{"compound": "Sn2Cu2Ba", "space_group": "No. 129", "method": "DFT (r2SCAN)", "{001} Wulff area fraction [%]": 0.2}